Within DFT (r2SCAN), Zr8CO3 (space group C2/m) is found to have an average Bader volume of Zr of 18.4 Å3, an average Bader volume of C of 14.3 Å3 and an average Bader volume of O of 11.2 Å3.

melt-quenched amorphous Zr33.33O66.67 was studied in r2SCAN+rVV10 (remark: a learned potential made the glass), where its harmonic specific heat at 100 K equals 0.173 J/g·K, its harmonic specific heat at 150 K equals 0.277 J/g·K, its harmonic specific heat at 200 K equals 0.358 J/g·K, its harmonic specific heat at 250 K equals 0.418 J/g·K, its harmonic specific heat at 300 K equals 0.460 J/g·K and its harmonic specific heat at 400 K equals 0.514 J/g·K.

Within DFT (r2SCAN), Sc3S4 (space group C2/m) is found to have a product of resistivity and electron mean free path along the least favourable axis of 151 ×10⁻¹⁶ Ω m².

Within DFT (PBEsol), BaCr2O5 (space group Pmmn) (+4.5% [001] uniaxial strain) is found to have an energy relative to the unstrained structure of 3.392 meV atom⁻¹ and a uniaxial stress (tension positive) of 1.831 GPa.

amorphous Mg50Al40Si10 oxide was studied in r2SCAN+rVV10 (remark: a learned potential made the glass), where its average Born effective charge of Al equals 2.60 e, its average Born effective charge of Mg equals 2.00 e, its average Born effective charge of O equals -1.80 e and its average Born effective charge of Si equals 3.02 e.

Within r2SCAN+U, RbGdMnO3 (space group Cmcm) is found to have an effective mass of electrons of 0.55 m_e.

Within DFT (r2SCAN), In2GaF8 (space group C2/m) is found to have an ε″ (interband, 3 eV) of 0.27 and an ε″ (interband, 5 eV) of 0.15.

Ba2AuIn (space group P21/m) was studied in DFT (r2SCAN), where its product of resistivity and electron mean free path along the least favourable axis equals 206 ×10⁻¹⁶ Ω m².